Simulation summary

Task: estimate the r2SCAN+rVV10 result for Sc4C2S in R-3m.
Answer: unit cell volume (hexagonal axes) 342.7 Å³, number of atoms in the cell 21 and volume per atom 16.32 Å³

Task: estimate the LDA result for Rb2SiSb2 in Ibam.
Answer: unit cell volume 729.0 Å³, number of atoms in the cell 20 and volume per atom 36.45 Å³

Q: What does PBEsol give for La2FeAlO6 in C2/m?
A: The unit cell volume is 228.0 Å³ and the number of atoms in the cell is 20.

Task: estimate the r²SCAN result for RaBa3 in Pm-3m.
Answer: unit cell volume 275.1 Å³ and number of formula units Z 1